Calculated properties

ScTiN2 (R-3m) | r2SCAN | unscreened free-electron (Drude) plasma energy 5.74 eV | minimum unscreened ħω_p over polarizations 5.62 eV | lowest plasmon energy 1.98 eV | extent of the optically clear region above the plasmon energy 0.00 eV | Q_LSP (−ε′/ε″) at 633 nm 0.09 | α_s (opaque sample) 46 %
rhombohedral CrZrSe3 (R-3, rhombohedral) | r2SCAN | d_NN(Cr–Se) 2.57 Å | d_NN(Zr–Se) 2.68 Å